CaC2-type LuC2 (I4/mmm) by r2SCAN, for the best-conducting or the mean polarisation -> lowest plasmon energy for the most conductive or the average polarisation 3.10 eV
tetragonal SrGa3Ge (I4mm) by r2SCAN, for the best-conducting or the mean polarisation -> lowest plasmon energy for the most conductive or the average polarisation 13.19 eV
Ni3Si5P (P3m1) by r2SCAN, for the best-conducting or the mean polarisation -> lowest plasmon energy for the most conductive or the average polarisation 20.56 eV
2H-NbSe2 (P63/mmc) by r2SCAN+rVV10, for the best-conducting or the mean polarisation -> lowest plasmon energy for the most conductive or the average polarisation 20.79 eV